Computed values

- TlCaPS4 (P21/m): r²SCAN+rVV10 density of states effective mass for electrons 0.65 m₀, N_c at room temperature 1.3e+19 per cm³, energy separation to the next conduction band 0.51 eV, hole effective mass m_p* 1.5 m₀, hole DOS mass m_dh 3.7 m₀, effective density of states for holes at room temperature 1.8e+20 per cm³
- Ca2Ir3ZnAl4 (P-4m2): DFT (r2SCAN) ⟨V_Bader⟩(Ca) 13.3 Å3, ⟨V_Bader⟩(Ir) 35.1 Å3, ⟨V_Bader⟩(Zn) 18.6 Å3, ⟨V_Bader⟩(Al) 7.8 Å3
- C22H24S2 (P-1): r²SCAN+rVV10 per-atom electron population of the occupied C(2p) states 3.1, per-atom electron population of the occupied H(1s) states 0.7, occupied H 1s band center relative to the valence band maximum -5.69 eV, per-atom electron population of the occupied S(3p) states 4.0, occupied S 3p band center relative to the valence band maximum -4.08 eV
- Mg2Si2PSb3 (C2): hybrid DFT (HSE06) mean atomic volume 27.4 A^3/atom
- LaCu2HgSi (I4mm): hybrid DFT (HSE06) density of electronic states g(E) within roughly 0.2 eV on either side of the Fermi level 0.386 states/eV per atom
- tetragonal InGaAs2(001) [zincblende (100)] grown on tetragonal ZnSnAs2(100), coincidence cell 3: r²SCAN+rVV10 work of separation W_sep 1.91 J/m^2, minimum distance across the interface 2.43 Å, interfacial dipole step Δ_dip 0.13 eV
- Zn2Si2SbAs3 (C2): DFT (r2SCAN) formation energy relative to the convex hull 32 meV/atom, energy of cohesion 3.12 eV/atom, theoretical density 4.84 g/cm3, DFT+SOC formation energy -0.195 eV/atom
- Sr6Bi2Al12O27 (R3): DFT (r2SCAN) density of states effective mass for electrons 2.9 m₀, N_c at room temperature 1.2e+20 per cm³, energy separation to the next conduction band 0.01 eV, hole effective mass m_p* 11 m₀, hole DOS mass m_dh 10 m₀, effective density of states for holes at room temperature 8e+20 per cm³
- Zr4IrPd3 (Pm): DFT (r2SCAN) ε′(633 nm) 1.5, imaginary permittivity ε″ at 633 nm 20
- SrCu2SnGeTe4 (Cm), (10-1) slab: r²SCAN+rVV10 (remark: may be polar) surface formation energy 0.39 J/m^2
- CsRbH2Se2 (Pm): hybrid DFT (HSE06) computed min. direct gap 3.641 eV, direction-averaged hole mass m_h (harmonic mean) 0.966 m₀
- N-terminated tungsten carbide-structured TaN(0001) covered by Ga(010): r²SCAN+rVV10 ideal work of separation 2.85 J/m^2, θ_c 0 deg, equilibrium interfacial distance d_0 1.48 Å
- Nb4CuSi (P4/mcc): DFT (r2SCAN) intraband plasma frequency Ω_p 3.2 eV, rms electron speed at E_F 0.27 ×10⁶ m/s, sum of the spin-up and spin-down DOS at the Fermi energy 0.88 per eV per atom, electron–phonon coupling constant λ 0.67, transport electron-phonon coupling constant 0.68, energy below which phonons contribute 50% of the transport coupling constant λ_tr 16 meV
- H5NCl2 (Imm2), +3.6% shear strain between [010] and [001]: rev-vdW-DF2 electron effective mass m* 0.46 m₀
- Cu3MnO6 (Cmmm): r²SCAN+U average Bader charge of Cu 1.35 e, average Bader charge of Mn 1.87 e, average Bader charge of O -0.99 e
- CdP (Pbca), temperature: 900, bands: hse06, carriers: electrons, doping: 19: AMSET without the carriers' screening of phonons (r²SCAN's bands fitted to HSE06's, with spin-orbit coupling) μ_n at 900 K from AMSET 31 cm²/Vs, second-best-axis μ_n at 900 K computed with AMSET 32 cm²/Vs, relative contribution of polar optical phonons to electron scattering in the pure crystal at 900 K 90 %, inverse electron lifetime due to polar phonons in the impurity-free crystal at 900 K 135.1 per ps, AMSET carrier mobility at an n-type doping level of 10¹⁹ cm⁻³ and T = 900 K 29 cm²/Vs, AMSET n-type conductivity at 900 K for n = 10¹⁹ cm⁻³ 46 S/cm
- C4H18Cl6Hg3N2O2S2 (P-1): r²SCAN+rVV10 average Bader charge of Cl -0.63 e
- AgMgZn2Se4 (I-42m), at 300 kelvin: r²SCAN+rVV10 median free path of the heat carriers 22 nm, median speed of heat-carrying phonons 1.7 km/s, thermal-conductivity-weighted median phonon lifetime 13 ps
- BaPtIrSi2 (I-4m2): PET-OMat-S (machine-learned potential) mean atomic volume 21.3 A^3/atom
- BaAl2SnO6 (P4/mmm): DFT (PBEsol) E_form -2.37 eV/atom
- Rb3AcBi2O6 (P-3m1): DFT (r2SCAN) m_n* parallel to the (001) plane 0.80 m₀, electron mass parallel to the c-axis 1.7 m₀
- monoclinic ZrSe3(001) on top of tetragonal ZnGeP2(110): r²SCAN+rVV10 with HSE06 band edges valence band step from ZnGeP2 to ZrSe3 -0.52 eV, conduction band step from ZnGeP2 to ZrSe3 -1.44 eV
- Sc8OsAg2 (C2/m): DFT (r2SCAN) N(E_F) including spin-orbit coupling 0.29 per eV per atom
- Nb2AuSn (I4/mmm): PBEsol with spin–orbit coupling ρ_a(300 K) 12 uOhm cm, c-axis resistivity at room temperature 26 uOhm cm
- La2N2S (C2/c): DFT (r2SCAN) formation energy relative to the convex hull 0.0 meV/atom, energy of cohesion 5.87 eV/atom, theoretical density 5.86 g/cm3
- GaAl3P2Sb2 (Cm), +2% isotropic strain within the (001) plane: PET-OMat-S (machine-learned potential) mean atomic volume 25.8 A^3/atom
- β-silicon nitride, arsenic interstitial migration, q=+1: DFT (r2SCAN) migration energy (E_m) parallel to [0 0 1] 0.01 eV
- BCl3 (P63/m): rVV10 (remark: without LO-TO splitting) highest phonon wavenumber at q = 0 (without LO–TO splitting) 885 cm^-1
- GaAlO3 (Pna2_1): DFT (r2SCAN) average Bader charge of Ga 1.98 e, average Bader charge of Al 2.59 e, average Bader charge of O -1.52 e
- Eu2V2O7 (C2/m): DFT (r2SCAN) closest V–O contact distance 1.71 Å, closest Eu–O contact distance 2.40 Å
- BaMnF5 (P2_12_12_1): r²SCAN+U magnetic moment per atom 0.57 Bohr magnetons per atom
- zinc-blende BP (F-43m): DFT-LDA (remark: of the electrons alone, at long wavelengths) refractive index n 3.03, birefringence magnitude 0.000; vs measured: refractive index 3.34 (at 458 nm, 298 K, Brewster angle)